GGA-PBEsol run on FeCuSi (P6₃/mmc) (remark: not the ground state) finished: volume = 11.1 Å³/atom